Computed values

crystal, system, functional, Eb of one added Cl atom [eV], volume occupied by a single inserted Cl atom [Å³], ΔM_tot of the cell on adding one Cl atom [Bohr magnetons]
rock salt chromium(III) nitride, Cl_i center, DFT-r2SCAN, -10.95, 26.2, 0.17